First-principles data

Calculations on tetragonal AgAu2Sb (P4/mmm, No. 123) with DFT-r2SCAN yield an E_form of 0.07 eV/atom.